rev-vdW-DF2 predicts that CdAgAu2 [P4/mmm] has a near-Fermi-level density of states (DOS, window half-width ≈ 0.4 eV) of 0.289 states/eV per atom.